First-principles data

At the r²SCAN level, Ti6InBi (Amm2) shows a magnetic moment of 0.00 μB/formula unit.
According to HSE06+D3, orthorhombic plumbous iodide (Ibam) has a magnetic moment of 0.00 μB/formula unit.
At the HSE level, rhombohedral LiGe3SbTe5 (R3m) shows a magnetic moment of 0.00 μB/formula unit.
According to r²SCAN, HfZnGeSi (P4/nmm) has a magnetic moment of 0.00 μB/formula unit.
At the HISS level, TiVO4 (P21/m) shows a magnetic moment of 1.00 μB/formula unit.
According to HSE, orthorhombic CuBe2AlSe4 (Pmn2_1) has a magnetic moment of 0.00 μB/formula unit.
At the r²SCAN level, cubic Na2AuH6 (Fm-3m) shows a magnetic moment of 0.00 μB/formula unit.
At the r²SCAN level, cubic NaLaMgWO6 (F-43m) shows a magnetic moment of 0.00 μB/formula unit.
At the WC level, tetragonal MnCu5P (P4/mmm) (remark: another spin order may be lower) shows a magnetic moment of 4.28 μB/formula unit.
At the r²SCAN level, tetragonal Mn11Pd21 (P4/mmm) shows a magnetic moment of 21.10 μB/formula unit.
At the r2SCAN+D4 level, trigonal chlorocyanogen (P-3m1) shows a magnetic moment of 0.00 μB/formula unit.
At the r2SCAN+U+rVV10 level, rhombohedral CrWCl6 (R3) shows a magnetic moment of 6.0 μB/formula unit.
At the HSEsol level, orthorhombic lead chloroiodide (Pnma) shows a magnetic moment of 0.00 μB/formula unit.
At the r2SCAN+D3 level, tetragonal diiron arsenide (P4/nmm) (remark: in its own antiferromagnetic order) shows a magnetic moment of 0.00 μB/formula unit.
According to r2SCAN+rVV10, Y5Ir3 (P63/mcm) has a magnetic moment of 0.00 μB/formula unit.
According to HSE03, L21 NbCo2Al has a magnetic moment of 2.08 μB/formula unit.
According to WC, orthorhombic FePtPdNi (Pmmm) has a magnetic moment of 4.70 μB/formula unit.
At the r²SCAN level, tetragonal KCuPd2O4 (P4_2/mmc) shows a magnetic moment of 0.00 μB/formula unit.
According to r²SCAN, tetragonal MnRhGa2 (P4/mmm) has a magnetic moment of 2.79 μB/formula unit.
At the r²SCAN level, Pb2ThSi2O8 (P3) shows a magnetic moment of 0.00 μB/formula unit.
According to r2SCAN+U+rVV10, monoclinic dicobalt trioxide (C2/m) has a magnetic moment of 0.00 μB/formula unit.
According to r²SCAN, tetragonal TaW6Ge (I4/mcm) has a magnetic moment of 0.00 μB/formula unit.
According to r²SCAN, Rh2Cu5 (R-3m) has a magnetic moment of 0.00 μB/formula unit.
At the GGA-PBEsol level, GdPt2Ge2 (P4/nmm) (remark: other calculations of this phase find no net moment) shows a magnetic moment of 7.06 μB/formula unit.